First-principles data

| crystal | space group | system | method | remark | volume per atom [Å^3/atom] |
|---|---|---|---|---|---|
| trigonal RuPt3Ni4Ge4 | P3m1 | - | PET-OMat-S (machine-learned potential) | doubtful: it relaxed to a cell whose proportions differ from the given one's by over 8% | 14.5 |
| tetragonal Fe4CoNi3 | P4mm | - | PBEsol | - | 10.8 |
| Ti2S3 | P-31c | - | r2SCAN | - | 17.7 |
| Mo3Cu | Pm-3n | - | HSE06 | - | 14.5 |
| MgLiCuSnS4 | I-4 | +1% biaxial strain in the (001) plane | HSE06 | - | 21.6 |
| monoclinic AgSi2Te4 | P2/c | no spin | r2SCAN+rVV10 | - | 31.2 |
| γ′-Ni3Al | Pm-3m | +3.6% biaxial strain in the (110) plane | r2SCAN | - | 11.5 |
| monoclinic Na3MgBiSe | Cc | - | r2SCAN+rVV10 | - | 27.7 |